DFT results

SCAN gives Fe₂OF₃ in Cmcm (remark: not the ground state) a total spin moment of 9.0 μB/formula unit.
HSE06+D3 predicts that SbICl₂ in Pnma has a total magnetic moment per formula unit of 0.00 μB.
DFT (r2SCAN) predicts that Ge₃VO₇(OH) in Pm has a total magnetic moment per formula unit of 0.00 μB.
DFT (r2SCAN) predicts that YHf₃N in Pmn2₁ has a net moment of 0.00 μB/formula unit.
DFT (r2SCAN) predicts that In₃Ge₂ in P2₁/m has a total magnetic moment per formula unit of 0.00 μB.
DFT (r2SCAN) gives CoNi7 in Fm-3m a magnetic moment of 6.92 μB per formula unit.
DFT-PBE gives TiNb₂ in P4/nmm a total spin moment of 0.00 μB/formula unit.
PBE+U gives La₂FeCoO₆ in P2₁/c a net magnetic moment per formula unit of 1.0 μB.
DFT (r2SCAN) gives Hg₂Nb₂O₇ pyrochlore a net moment per formula unit of 0.00 μB.
DFT-PBEsol predicts that Fe4Ni5PtCu2 in I4/mmm (remark: another spin order may be lower) has a net magnetic moment of 13.24 μB per formula unit.
DFT (r2SCAN) predicts that YHf₅Zr₁₀O₂₉Cl in P1 has a net magnetic moment of 0.00 μB per formula unit.
hybrid DFT (HSE06) predicts that Zn₂O(TeO₃) in P2₁3 has a total spin moment of 0.00 μB per formula unit.
optPBE-vdW gives VAu₃ in I4/mmm (remark: not the ground state) a total spin moment per formula unit of 2.52 μB.
DFT (LDA) predicts that Cs2Cu3ZrF12 in R-3m has a net magnetic moment of 1.22 μB per formula unit.
rSCAN predicts that ZrCr₂MoN₄ in P3m1 (remark: not the ground state) has a net magnetic moment of 5.64 μB/formula unit.
r2SCAN+U gives FeSbO₄ in Cmmm a total spin moment per formula unit of 0.00 μB.